Calculated properties

ZrAsS (space group P4/nmm) was studied in HSE06+D3, where its bulk modulus in HSE06 equals 137 GPa, its shear modulus in HSE06 equals 40 GPa, its Young's modulus in HSE06 equals 110 GPa, its ratio of bulk to shear modulus equals 3.40 and its shear modulus of the softest plane and direction equals 6.3 GPa. Within DFT-HSE06, chalcopyrite CdSnP₂ (space group No. 122) is found to have a bulk modulus in HSE06 of 65.5 GPa, a shear modulus in HSE06 of 33 GPa and a Young's modulus in HSE06 of 84 GPa.